DFT results

formula & space group & case & theory & remark & magnetic moment [Bohr magnetons per atom] \\
\hline
tetragonal EuSbS2F & P4/nmm & - & r²SCAN+rVV10 & the magnetic order is undecided & 1.35 \\
tetragonal NaPb2Sn & P4/mmm & - & GGA-PBE & - & 0.00 \\
triclinic CoSnF8 & P-1 & - & r²SCAN+U & - & 0.00 \\
B11 ZrAg & - & - & r2SCAN meta-GGA & - & 0.00 \\
rhombohedral Rb2C6H & R-3m & - & GGA-PBE & - & 0.00 \\
tetragonal Li2Th5As2O8 & I4/mmm & - & r2SCAN meta-GGA & - & 0.00 \\
tetragonal Rb5Co2F12 & P4/m & - & r²SCAN+U & the magnetic order is undecided & 0.26 \\
cubic CuNi2Si & Fm-3m & in the LiNi2Si lattice & GGA-PBEsol & - & 0.00 \\
CaPtSb & Pnma & - & r²SCAN+rVV10 & - & 0.00 \\
K3BP2 & P21/c & - & r²SCAN+rVV10 & - & 0.00 \\
GeAs2 & Pbam & - & r²SCAN+rVV10 & - & 0.00 \\
orthorhombic LiHgSBr & Pmma & - & GGA-PBE & - & 0.00 \\